Calculated properties

silver(II) fluoride [No. 14], biaxial ε_∥ = -0.5%, (001) plane; PBEsol; longest distance from Ag to its first shell of neighbours: 2.088 Å; strain normal to the (001) plane: 0.941 %
Ti2InN [No. 160]; r2SCAN; shear modulus: 98.0 GPa; Young's modulus: 242 GPa; Poisson ratio: 0.23; density: 6.51 g/cm³; hydrostatic bulk modulus: 151 GPa; universal anisotropy index: 0.09; vs measured: Ti2InN (hexagonal, P63/mmc): density = 6.54 g/cm³ (X-ray density)
NiO2 [R-3m], holes; r2SCAN+U+SOC (remark: The undoped crystal's own electrons and holes change the coefficient by 10 μV/K or more up to 10¹⁸ per cm³ at 900 K, and the second set's often at heavier doping and lower temperature too. Those values hang on the gap, and on giving electrons and holes the same relaxation time. HSE06 gives these bands a gap of 2.56 eV); Seebeck coefficient at 900 K (doping 1e+18 per cm³): 850 μV/K; Seebeck coefficient at 900 K (doping 1e+19 per cm³): 686 μV/K; Seebeck coefficient at 900 K (doping 1e+20 per cm³): 488 μV/K; Seebeck coefficient at 900 K (doping 1e+21 per cm³): 290 μV/K
C8H5F6NO4S2 [No. 43]; r2SCAN+rVV10; volume: 11.6 Å³/atom